{"compound": "trigonal YNi2O6", "space_group": "P-31m, No. 162", "method": "r2SCAN meta-GGA", "magnetic moment [μB/formula unit]": 1.00}
{"compound": "cubic RuPtAgAl", "space_group": "F-43m, No. 216", "method": "r2SCAN meta-GGA", "remark": "another spin order may be lower", "magnetic moment [μB/formula unit]": 1.56}
{"compound": "orthorhombic NaZnScTe3", "space_group": "Cmcm, No. 63", "method": "r²SCAN+rVV10", "magnetic moment [μB/formula unit]": 0.00}
{"compound": "cubic Mg3MnNi2", "space_group": "Fd-3m, No. 227", "method": "r2SCAN meta-GGA", "remark": "the magnetic order is undecided", "magnetic moment [μB/formula unit]": 3.89}
{"compound": "wurtzite-derived Zn2PN3", "method": "r2SCAN meta-GGA", "magnetic moment [μB/formula unit]": 0.00}
{"compound": "Li8Ni15Sn4O27", "space_group": "P1", "method": "r²SCAN+U", "remark": "the magnetic order is undecided", "magnetic moment [μB/formula unit]": 2.00}
{"compound": "tetragonal PdTe2O5", "space_group": "P-421m, No. 113", "method": "HSE06+D3", "magnetic moment [μB/formula unit]": 0.00}
{"compound": "CaNbV2N5", "space_group": "Cmcm", "method": "r2SCAN meta-GGA", "magnetic moment [μB/formula unit]": 1.33}
{"compound": "monoclinic NaSr5GdMg5O12", "space_group": "P21/m, No. 11", "method": "r2SCAN meta-GGA", "remark": "the magnetic order is undecided", "magnetic moment [μB/formula unit]": 7.00}
{"compound": "monoclinic CdMnS2", "space_group": "Cm, No. 8", "method": "DFT (PBE)", "remark": "another spin order may be lower", "magnetic moment [μB/formula unit]": 5.00}
{"compound": "monoclinic TiRh2Co", "space_group": "C2/m, No. 12", "method": "BLYP", "magnetic moment [μB/formula unit]": 0.00}
{"compound": "monoclinic AuGeNbO5", "space_group": "P21/c, No. 14", "method": "r2SCAN meta-GGA", "magnetic moment [μB/formula unit]": 0.00}
{"compound": "trigonal Rb2NaMnH6", "space_group": "P-3m1, No. 164", "method": "HSEsol", "remark": "another spin order may be lower", "magnetic moment [μB/formula unit]": 2.0}
{"compound": "FeGe", "space_group": "C2/m", "method": "DFT (PBE)", "magnetic moment [μB/formula unit]": 0.9}
{"compound": "magnesioferrite (magnesium ferrite)", "method": "DFT (PBEsol)", "remark": "not the ground state; doubtful", "magnetic moment [μB/formula unit]": 9.39}
{"compound": "NbNi2Be3", "space_group": "Pmn21", "method": "r2SCAN meta-GGA", "magnetic moment [μB/formula unit]": 0.74}
{"compound": "Er3PdCu", "space_group": "R3", "method": "r2SCAN meta-GGA", "remark": "4f moments left out", "magnetic moment [μB/formula unit]": 0.00}
{"compound": "monoclinic Hf3CrC3", "space_group": "Cm, No. 8", "method": "r2SCAN meta-GGA", "magnetic moment [μB/formula unit]": 2.02}
{"compound": "tetragonal Fe3Pt2Pd5", "space_group": "P4/mmm, No. 123", "method": "DFT (PBEsol)", "remark": "another spin order may be lower", "magnetic moment [μB/formula unit]": 10.86}
{"compound": "tetradymite (Bi2Te2S)", "space_group": "R-3m", "method": "r²SCAN+D4", "magnetic moment [μB/formula unit]": 0.00}
{"compound": "monoclinic CaFeF6", "space_group": "P21, No. 4", "method": "r²SCAN+U", "remark": "the magnetic order is undecided", "magnetic moment [μB/formula unit]": 4.0}
{"compound": "CrPd2Ni3P3", "space_group": "Amm2", "method": "PBEsol+SOC", "remark": "another spin order may be lower", "magnetic moment [μB/formula unit]": 1.65}
{"compound": "orthorhombic chromium(III) oxide", "space_group": "Fddd, No. 70", "method": "r²SCAN+U", "magnetic moment [μB/formula unit]": 0.00}
{"compound": "hexagonal Cs2F", "space_group": "P63/mmc, No. 194", "method": "r²SCAN+rVV10", "remark": "the magnetic order is undecided", "magnetic moment [μB/formula unit]": 0.16}